Calculated properties

According to r2SCAN+U, Ni2Li3F7 (space group #36) has a Néel temperature TN of 35 K, a mean-field estimate of the ordering temperature of 64 K, a Curie–Weiss θ of -64 K, an energy span of the magnon dispersion of 17 meV and a maximum magnon propagation speed of 6.0 km/s.

At the r2SCAN+U level, GaFeTeO6 (space group #163) shows a Néel temperature TN of 61 K, a mean-field estimate of the ordering temperature of 79 K, a Curie–Weiss θ of -87 K, an energy span of the magnon dispersion of 8.6 meV, a maximum magnon propagation speed of 5.7 km/s and a minimum spin-wave velocity of 4.2 km/s.

At the r2SCAN+U+rVV10 level, Cs2TiI5 (space group I4mm) shows a Néel temperature TN of 0.75 K, a mean-field estimate of the ordering temperature of 1.6 K, a Curie–Weiss θ of -4.4 K, an energy span of the magnon dispersion of 1.6 meV, a maximum magnon propagation speed of 1.2 km/s and a minimum spin-wave velocity of 0.27 km/s.

At the r2SCAN level, Mn2Cu2O7 (space group #15) shows a Néel temperature TN of 281 K, a mean-field estimate of the ordering temperature of 477 K, a Curie–Weiss θ of -379 K and a minimum spin-wave velocity of 20 km/s.

According to r2SCAN, Sc2ZrFe (space group Imm2) has a Néel temperature TN of 312 K, a mean-field estimate of the ordering temperature of 454 K, a Curie–Weiss θ of 246 K, an energy span of the magnon dispersion of 216 meV and a maximum magnon propagation speed of 45 km/s.

At the r2SCAN level, Nb2Co2Ni (space group Immm) shows a Néel temperature TN of 201 K, a mean-field estimate of the ordering temperature of 318 K, a Curie–Weiss θ of 100 K, an energy span of the magnon dispersion of 404 meV, a maximum magnon propagation speed of 50 km/s and a minimum spin-wave velocity of 40 km/s.

At the r2SCAN+U level, WMnMg2O6 (space group #146) shows a Néel temperature TN of 4.8 K, a mean-field estimate of the ordering temperature of 6.8 K, a Curie–Weiss θ of -13 K, an energy span of the magnon dispersion of 1.0 meV, a maximum magnon propagation speed of 0.74 km/s and a minimum spin-wave velocity of 0.25 km/s.

At the r2SCAN level, Sr2PdIrO6 (space group C2/m) shows a Néel temperature TN of 64 K, a mean-field estimate of the ordering temperature of 94 K, a Curie–Weiss θ of -75 K, an energy span of the magnon dispersion of 20 meV, a maximum magnon propagation speed of 10 km/s and a minimum spin-wave velocity of 2.2 km/s.

According to r2SCAN+U, MnLaGeO5 (space group #2) has a Néel temperature TN of 23 K, a mean-field estimate of the ordering temperature of 40 K, a Curie–Weiss θ of 31 K, an energy span of the magnon dispersion of 9.1 meV, a maximum magnon propagation speed of 0.92 km/s and a minimum spin-wave velocity of 0.41 km/s.